{"compound": "BeAl₂SiO₆", "space_group": "P1̄", "method": "TASK", "calculated energy difference ΔEg between the smallest direct and fundamental band gaps in TASK [eV]": 0.24}
{"compound": "ordered CdSe₀.₅S₀.₅", "space_group": "Pna2₁", "method": "TASK", "calculated energy difference ΔEg between the smallest direct and fundamental band gaps in TASK [eV]": 0.00}
{"compound": "Ca₃SnTe₄", "space_group": "P4/mmm", "method": "TASK", "calculated energy difference ΔEg between the smallest direct and fundamental band gaps in TASK [eV]": 0.00}
{"compound": "stannite-type Ag₂ZnSnS₄", "method": "TASK", "calculated energy difference ΔEg between the smallest direct and fundamental band gaps in TASK [eV]": 0.00}